Computed values

r2SCAN+U run on cubic Fe4Cu3LaO12 (Im-3) finished: electric field gradient asymmetry η at the iron nucleus = 0.00, electric field gradient (EFG) Vzz at oxygen nuclei = -8.62 ×10²¹ V/m², electric field gradient asymmetry η at the oxygen nucleus = 0.91, magnitude of the O quadrupole coupling constant = 5.34 MHz, highest ν_NQR(O) = 1.43 MHz